AlBaSi (No. 198); GGA-PBE; density 3.78 g/cm³; energy above competing phases 87 meV/atom; cohesive energy 3.60 eV/atom; states at Fermi level 0.33 per eV per atom
AlCNSi (No. 156); HSE; calculated band gap 1.9 eV
ZnAl2S4 (zinc thioaluminate) (No. 227); GGA-PBEsol; electron effective mass 0.41 m_e
MgO5PV (No. 15); r²SCAN; formation energy -2.7 eV/atom
AcSCl (R-3m); r²SCAN; density 5.50 g/cm³; energy above competing phases -10 meV/atom; cohesive energy 5.30 eV/atom
Ni2V (No. 63); r²SCAN; bulk modulus 227 GPa
Ge2PbSi (No. 115); GGA-PBEsol; density 6.111 g/cm³; mean distance to the nearest neighbour 2.508 Å; lattice constant a 4.146 Å; lattice constant c 6.014 Å; mean distance from the Pb site to its 4 nearest neighbours 2.681 Å
purple plague (AuAl2), (110) plane strained biaxially by +0.8%; EAM (force field); lowest optical phonon at the zone centre (negative if imaginary) 175.0 cm⁻¹
BePt (No. 198); r²SCAN; formation energy -0.7 eV/atom
As2InK2Na (No. 72); r²SCAN+rVV10; magnetic moment 0.0 μB/atom
Mg3NSb (No. 221); r²SCAN+rVV10; magnetic moment 0.0 μB/atom
ε-InNi (No. 191); r²SCAN; density 8.46 g/cm³; energy above competing phases -33 meV/atom; cohesive energy 3.75 eV/atom; states at Fermi level 0.42 per eV per atom